First-principles data

| Crystal | Symmetry | Case | Functional | Remark | Depth of the conduction band minimum below the vacuum level in semilocal DFT [eV] |
|---|---|---|---|---|---|
| YWB4 | Pbam | (211) surface | r2SCAN+rVV10 | about 0.6 eV less on a face of like energy | 4.07 |